{"formula": "Bi5SbO8S", "sg": "P1, no. 1", "xc": "DFT (PBEsol)", "cell volume (15 atoms) [Å³]": 266.7}
{"formula": "TiCuAl5", "sg": "P4/mmm", "xc": "PET-OMat-S (machine-learned potential)", "cell volume [Å³]": 112.0, "number of formula units Z": 1}
{"formula": "CdI2-type vanadium diiodide", "xc": "r2SCAN+rVV10", "cell volume [Å³]": 95.79, "number of atoms in the cell": 3, "volume per atom [Å³]": 31.93}
{"formula": "rock salt potassium hydride", "xc": "DFT (PBE)", "cell volume [Å³]": 184.7, "number of formula units Z": 4}
{"formula": "Bi3AsTe6", "sg": "R3m, no. 160", "xc": "rVV10", "cell volume (hexagonal axes, Z = 3) [Å³]": 1031}
{"formula": "Zr2Ti2SeS7", "sg": "Cm", "xc": "r2SCAN+D3(BJ)", "cell volume [Å³]": 510.3, "number of atoms in the cell": 24}
{"formula": "NaSmCoWO6", "sg": "P21, no. 4", "xc": "r2SCAN+U+rVV10", "cell volume (Z = 2) [Å³]": 232.4}
{"formula": "Xe (xenon)", "sg": "Fm-3m, no. 225", "xc": "rVV10", "cell volume [Å³]": 217.2, "number of atoms in the cell": 4, "volume per atom [Å³]": 54.29}
{"formula": "LiMgTcSi", "sg": "P4/nmm", "xc": "r2SCAN meta-GGA", "cell volume [Å³]": 115.0, "number of atoms in the cell": 8}
{"formula": "Cu3Ge (copper germanide)", "sg": "P63/mmc, no. 194", "xc": "r2SCAN meta-GGA", "remark": "doubtful", "cell volume (8 atoms) [Å³]": 99.08}
{"formula": "Ir5Ni", "sg": "P4/mmm", "xc": "DFT (PBEsol)", "cell volume [Å³]": 80.81, "number of formula units Z": 1, "volume per atom [Å³]": 13.47}
{"formula": "PbBi2Te2Se2", "sg": "R-3m, no. 166", "xc": "r2SCAN+rVV10", "cell volume (hexagonal axes, Z = 3) [Å³]": 669.3}